Simulation summary

Compound, Symmetry, Functional, εs, experiment
Zn2Sn2AsP3, C2, r2SCAN, 13, -
ZnY2GeN4, I-42m, PBEsol, 14, -
rock-salt CaO, Fm-3m, r2SCAN, 14, "static permittivity = 11.8 (283 K, at 2 MHz)"
CuAl5Te8, C2, r2SCAN and r2SCAN+rVV10, 10, -
HgC4N2H4Cl2, C2/m, r2SCAN and r2SCAN+rVV10, 6, -
LiHfPtGa, F-43m, PBEsol, 23, -
lithium disilicate (Li2Si2O5), Pbcn, r2SCAN, 5, -
LuYO2(O2), Cm, r2SCAN, 11, -